- Ba2OBr2 [Ibam], at 300 K: r²SCAN+rVV10 50% thermal conductivity accumulation frequency at 100 nm grain size 41 cm-1, 90% thermal conductivity accumulation frequency at 100 nm grain size 309 cm-1